Zn7CaO12 (Im-3) | WC | unit-cell volume: 408.1 Å³ | number of atoms in the cell: 40
PtCd7 (Fm-3m) | PBEsol | unit cell volume: 614.2 Å³ | number of atoms in the cell: 32
TaSSe (P-6m2) | rev-vdW-DF2 | cell volume: 125.0 Å³ | number of formula units Z: 2
Ag2Ga2TeSe3 (C2) | r2SCAN | unit-cell volume: 420.2 Å³ | number of atoms in the cell: 16
GaTa (Cmcm) | BEEF-vdW | conventional cell volume (Z = 4): 132.8 Å³
Al2Ga2SbPAs2 (Aem2) | r2SCAN | cell volume: 756.1 Å³ | number of formula units Z: 4
Hg2U (P6/mmm) | PET-OMat-S (machine-learned potential) | volume of the conventional unit cell (3 atoms): 70.24 Å³
CrNaRb2F5 (P4/mmm) | r2SCAN+U | unit cell volume (Z = 1): 154.6 Å³
NaScZr2N4 (R-3m) | r2SCAN | volume of the unit cell (hexagonal axes): 301.0 Å³ | number of atoms in the cell: 24
Pd2AgSe3 (P-3m1) | r2SCAN | conventional cell volume (12 atoms): 246.2 Å³ | volume per atom: 20.52 Å³
Al4InN5 (I-4) | HSE06 | unit-cell volume: 224.8 Å³ | number of formula units Z: 2 | volume per atom: 11.24 Å³
CoFe3 (Immm) | MEAM (force field) | cell volume: 93.17 Å³ | number of atoms in the cell: 8 | volume per atom: 11.65 Å³
GaIn2As3 (I-4m2) | PET-OMat-S (machine-learned potential) | volume of the conventional unit cell (Z = 2): 331.9 Å³
AlIn3 (I4/mmm) | PET-MAD-S 1.6 (machine-learned potential) | unit cell volume (8 atoms): 188.2 Å³
AlGaSSe2 (Cc) | r2SCAN | volume of the unit cell (20 atoms): 485.0 Å³ | volume per atom: 24.25 Å³
Cd6SSe2Te3 (C2/m) | r2SCAN | volume of the conventional unit cell (Z = 2): 613.2 Å³
In2AsSb (P-4m2) | PBE | conventional cell volume: 131.9 Å³ | number of formula units Z: 1
ZrZn6O8 (Fm-3m) | PBEsol+U | volume of the unit cell (Z = 4): 641.7 Å³ | volume per atom: 10.69 Å³
TiScMg (P4/nmm) | HSE06 | unit cell volume (6 atoms): 127.2 Å³
Sn3Ge4 (R-3m) | r2SCAN | volume of the conventional unit cell (hexagonal axes, Z = 6): 1174 Å³ | volume per atom: 27.96 Å³
SnInAgCuNi2 (Amm2) | MACE-MPA-0 (machine-learned potential) | volume of the unit cell: 214.5 Å³ | number of atoms in the cell: 12 | volume per atom: 17.88 Å³
BiInNa2Br6 (R3) | MACE-MPA-0 (machine-learned potential) | conventional cell volume (hexagonal axes): 1074 Å³ | number of formula units Z: 3
AgUF6 (P42/mcm) | r2SCAN+U | cell volume: 255.4 Å³ | number of atoms in the cell: 16 | volume per atom: 15.96 Å³
YbBr2 (Pbca) | HSE06 | unit cell volume (24 atoms): 741.6 Å³
Al4Co4RuSi (Amm2) | PBEsol | unit cell volume (20 atoms): 229.9 Å³
InGaAl3As5 (Imm2) | SevenNet-0 (machine-learned potential) | unit cell volume: 494.1 Å³ | number of atoms in the cell: 20
Zn3HgS3Te (Cm) | PBEsol | volume of the unit cell: 362.2 Å³ | number of atoms in the cell: 16 | volume per atom: 22.64 Å³
Al3BiTe6 (P1) | r2SCAN+rVV10 | unit-cell volume: 1970 Å³ | number of atoms in the cell: 60 | volume per atom: 32.83 Å³
As2TeSe2 (R-3m) | r2SCAN+rVV10 | conventional cell volume (hexagonal axes): 369.6 Å³ | number of atoms in the cell: 15
Sn2AgSb (R-3m) | PBEsol | volume of the unit cell (hexagonal axes): 304.1 Å³ | number of formula units Z: 3
Mn2EuKO6 (P4/mmm) | r2SCAN | conventional cell volume: 107.0 Å³ | number of formula units Z: 1
Ni2MgO5 (P-1) | r2SCAN+U | cell volume V: 157.3 Å³ | number of formula units Z: 2